DFT results

According to r²SCAN, MoMnRhSi (F-43m) has an E_hull of 102 meV per atom, an energy of cohesion of 5.20 eV per atom, a density of states at the Fermi energy of 0.31 per eV per atom, a bare linear specific-heat coefficient γ_b of 2.96 mJ/(mol K²) and a density ρ of 8.75 g/cm3. According to r²SCAN, ordered Mg0.75Zn0.25O (P-43m) has a vibrational entropy at 50 K of 1.4 J/(mol K), a vibrational entropy at 100 K of 6.4 J/(mol K), a vibrational entropy at 200 K of 19.8 J/(mol K), a vibrational entropy at 298 K of 32.8 J/(mol K), a vibrational entropy at 600 K of 62.2 J/(mol K) and a vibrational entropy at 1000 K of 86.4 J/(mol K).